At the r2SCAN level, PdAlSn in F-43m shows a unit cell volume (Z = 4) of 233.9 Å³.